Calculated properties

## LiCrGe<sub>2</sub>O<sub>6</sub> (#15)
r2SCAN+U results
stiffness coefficient c<sub>46</sub>: -6.8 GPa

## TlFeSe<sub>2</sub> (#12)
r2SCAN+rVV10 results
normalized first moment of the occupied Se 4p projected density of states about the VBM: -2.53 eV

## digallium triselenide (#12)
r2SCANh results
magnetic moment per atom: 0.00 μB per atom

## ordered In<sub>0.25</sub>Ga<sub>0.75</sub>As (#215), vacancy on the indium sublattice (V<sub>In</sub>), growth conditions giving the lowest defect formation energy
r2SCAN+rVV10 with HSE06 band edges results
remark: further charges may be stable
formation energy in the +1 charge state with the Fermi level at the valence band maximum: 2.79 eV
formation energy in the 0 charge state with the Fermi level at the valence band maximum: 3.14 eV
formation energy in the -1 charge state with the Fermi level at the valence band maximum: 3.28 eV
formation energy in the -2 charge state with the Fermi level at the valence band maximum: 3.71 eV
formation energy in the -3 charge state with the Fermi level at the valence band maximum: 4.33 eV

## YAlTeO<sub>6</sub> (#163), antisite tellurium on the aluminum sublattice (Te<sub>Al</sub>)
r2SCAN with HSE06 band edges results
remark: further charges may be stable
charge-state transition level (+3/+1) referenced to the VBM: 2.74 eV
charge-state transition level (+3/+1) under the CBM: 2.90 eV

## Ca<sub>3</sub>Ta<sub>2</sub>O<sub>8</sub> (#88)
HSE06 results
calculated direct band gap: 5.89 eV
calculated E<sub>gap</sub> with SO coupling: 5.86 eV
crystal density: 5.91 g/cm³
E<sub>hull</sub> (compound itself excluded from the hull): 19 meV per atom

## CaCuAs<sub>2</sub>O<sub>7</sub> (#14)
r2SCAN+U results
magnetic moment per atom: 0.00 μB per atom

## Al<sub>2</sub>InGaAsSb<sub>3</sub> (#38)
LDA results
E<sub>f</sub>: -0.16 eV atom⁻¹

## burpalite (Na<sub>2</sub>CaZrSi<sub>2</sub>O<sub>7</sub>F<sub>2</sub>), aluminum at the zirconium position (Al<sub>Zr</sub>)
r2SCAN with HSE06 band edges results
remark: further charges may be stable
no-phonon line energy for electron trapping by the defect in charge state 0: 4.81 eV
Franck-Condon shift d<sub>FC</sub> for capture of an electron by a center of charge 0: 1.55 eV
average phonon energy for electron capture in charge state 0: 74 meV
lower-bound Huang-Rhys factor for capture of an electron by the defect with charge 0: 20.9
classical barrier height E<sub>b</sub> for radiationless electron capture at defect charge 0: 1.71 eV
emission peak energy for radiative electron capture in charge state 0: 3.26 eV

## In<sub>2</sub>Ga<sub>2</sub>STe<sub>2</sub>Se (#6)
PET-MAD-S 1.6+D3(BJ) (machine-learned potential) results
isotropic shear modulus μ (Hill approximation): 14.72 GPa
polycrystalline Young's modulus (Hill): 37.34 GPa
frequency of the highest optical mode at Γ in the computed cell: 282.8 cm⁻¹
ΔE<sub>mix</sub> vs. Pm In<sub>2</sub>Ga<sub>2</sub>SSe<sub>3</sub> and Pm In<sub>2</sub>Ga<sub>2</sub>STe<sub>3</sub>: -4.128 meV per atom
Poisson's ratio (Voigt–Reuss–Hill average): 0.268

## Bi<sub>2</sub>ZnF<sub>11</sub> (#72)
r2SCAN results
spectral extent of optical hyperbolicity: 0.67 eV
average interband ε₂ between 800 and 2500 nm: 1.1

## PbCdZnO4 (Imma)
r2SCAN results
number of electrons in occupied 6s states per Pb atom: 1.0
normalized first moment of the occupied Pb 6s projected density of states about the VBM: -7.28 eV
number of electrons in occupied 6p states per Pb atom: 0.9
normalized first moment of the occupied Pb 6p projected density of states about the VBM: -3.70 eV
number of electrons in occupied 4d states per Cd atom: 9.9
normalized first moment of the occupied Cd 4d projected density of states about the VBM: -6.43 eV

## Au<sub>4</sub>ZnIn (#11)
r2SCAN results
plasma frequency: 6.73 eV
r.m.s. Fermi speed: 10.0 ×10⁵ m/s
resistivity–mean free path product (ρλ): 11.6 ×10⁻¹⁶ Ω m²
lowest free-carrier plasma energy: 6.49 eV
largest principal value of ω<sub>p</sub>: 7.19 eV
ρλ along the most favorable axis: 10.6 ×10⁻¹⁶ Ω m²

## Sc<sub>6</sub>InS<sub>3</sub> (001) surface (#11), a half-occupied layer of Sc termination above a half-occupied layer of S, a half-occupied layer of Sc, a half-occupied layer of Sc, a half-occupied layer of S, a half-occupied layer of Sc and In
r2SCAN results
surface energy per unit area: 1.19 J/m^2

## ScAgGe<sub>2</sub> (#129)
PET-MAD-S 1.6 (machine-learned potential) results
frequency of the lowest Γ-point optical mode (negative values denote imaginary frequencies): 59.52 cm⁻¹

## silver metagermanate (#36)
r2SCAN results
average volume per atom: 14.3 Å³/atom